Computed values

## K3CuCl5 (Ibam)
r2SCAN+rVV10 results
saturation magnetization: 0.049 T